First-principles data

We ran DFT (r2SCAN) on Mg2TiZn6 (P6/mmm, #191) and found that its hull distance is 57 meV per atom, its cohesion energy is 2.03 eV per atom, its total DOS at the Fermi energy is 0.32 per eV per atom, its unrenormalised electronic heat capacity coefficient is 6.75 mJ/(mol K²) and its volumetric mass density is 5.70 g/cm^3.
When Ti3Cu4In2 (P-3m1, #164) is calculated with DFT (r2SCAN), the hull distance is 31 meV per atom, the cohesion energy is 3.99 eV per atom, the total DOS at the Fermi energy is 0.37 per eV per atom, the unrenormalised electronic heat capacity coefficient is 7.83 mJ/(mol K²) and the volumetric mass density is 7.59 g/cm^3.
We ran PBEsol+DMFT on Co2Fe (C2/c) (-1.2% uniaxial strain along [010]) and found that its Sommerfeld coefficient γ is 31.41 mJ/(mol K²).
When IrInSn3 (Pmma) is calculated with DFT (r2SCAN), the hull distance is 116 meV per atom, the cohesion energy is 3.98 eV per atom, the total DOS at the Fermi energy is 0.44 per eV per atom, the unrenormalised electronic heat capacity coefficient is 5.15 mJ/(mol K²), the volumetric mass density is 9.01 g/cm^3 and the formation energy per atom including spin-orbit coupling is -0.109 eV per atom.
We ran DFT (r2SCAN) on LaV3O9 (P21/m) and found that its constant-volume heat capacity (Cv, 50 K) is 43 J/(mol K), its constant-volume heat capacity (Cv, 100 K) is 107 J/(mol K), its constant-volume heat capacity (Cv, 200 K) is 190 J/(mol K), its constant-volume heat capacity (Cv, 298 K) is 235 J/(mol K), its constant-volume heat capacity (Cv, 600 K) is 292 J/(mol K) and its constant-volume heat capacity (Cv, 1000 K) is 312 J/(mol K).
We ran PBEsol+DMFT on LaCo2Al (R-3m, #166) (cell parameters taken from LaPd2Al) and found that its Sommerfeld coefficient γ is 30.940 mJ/(mol K²).
We ran PBEsol+DMFT on Ca2RhLiN (P4/mmm, #123) and found that its Sommerfeld coefficient γ is 5.805 mJ/(mol K²).
We ran DFT (r2SCAN) on Na3Cu2US6 (C2/m, #12) and found that its hull distance is 114 meV per atom, its cohesion energy is 3.90 eV per atom, its total DOS at the Fermi energy is 0.29 per eV per atom, its unrenormalised electronic heat capacity coefficient is 8.3 mJ/(mol K²), its volumetric mass density is 4.30 g/cm^3 and its formation energy per atom including spin-orbit coupling is -1.062 eV per atom.
When a (100)-oriented NbNiGe surface (Pnma, #62) (12.5 Å thin film) is calculated with PBEsol+DMFT, the Sommerfeld coefficient γ is 8.580 mJ/(mol K²).
We ran r2SCAN+rVV10 on C16H6O10Ti2 (I4122) and found that its vibrational contribution to the entropy at 50 K is 37 J/(mol K), its vibrational contribution to the entropy at 100 K is 102 J/(mol K), its vibrational contribution to the entropy at 200 K is 245 J/(mol K), its vibrational contribution to the entropy at 298 K is 374 J/(mol K), its vibrational contribution to the entropy at 600 K is 717 J/(mol K) and its vibrational contribution to the entropy at 1000 K is 1054 J/(mol K).
When ZrTiSn (I4/mmm, #139) is calculated with DFT (r2SCAN), the hull distance is 6 meV per atom, the cohesion energy is 5.07 eV per atom, the total DOS at the Fermi energy is 0.53 per eV per atom, the unrenormalised electronic heat capacity coefficient is 3.72 mJ/(mol K²), the volumetric mass density is 6.76 g/cm^3 and the formation energy per atom including spin-orbit coupling is -0.528 eV per atom.
When UMoO5 (Pcca, #54) is calculated with r2SCAN+U, the vibrational contribution to the entropy at 50 K is 9.8 J/(mol K), the vibrational contribution to the entropy at 100 K is 37.8 J/(mol K), the vibrational contribution to the entropy at 200 K is 98.7 J/(mol K), the vibrational contribution to the entropy at 298 K is 148.4 J/(mol K), the vibrational contribution to the entropy at 600 K is 254.1 J/(mol K) and the vibrational contribution to the entropy at 1000 K is 339.5 J/(mol K).